Calculated properties

According to r2SCAN+rVV10 shifted to the HSE06 gap, LiTeO2Br in P21/m, #11 has a direct absorption onset at α = 1 μm⁻¹ of 3.88 eV, a calculated energy difference ΔE (absorption onset minus band gap) of 0.36 eV, a direct absorption onset at α = 10 μm⁻¹ of 3.91 eV, an absorption coefficient at 589 nm from direct transitions of 0.00 per μm and an ideal solar cell efficiency for a 0.5 μm thick absorber with direct absorption only of 0.1 %.
At the r2SCAN level, Ti6GeTe2 in P-62m, #189 shows a NN Ti–Ge separation of 2.53 angstrom and a NN Ti–Te separation of 2.75 angstrom.
According to LDA, Hg4S2SeTe in Amm2 has an atomic volume of 27.6 Å^3/atom.
At the HSE06 level, S-site Se next to Mo-site W (SeS–WMo) in molybdenite (molybdenum disulfide) in P63/mmc, #194 shows an association energy for p-type limit, E_F = E_v (energy released on pairing) of -0.03 eV, an association energy for E_F = E_v + E_g/2 (energy released on pairing) of -0.03 eV, an association energy for n-type limit, E_F = E_c (energy released on pairing) of -0.03 eV and an association energy for neutral pair from neutral constituents (energy released on pairing) of -0.03 eV.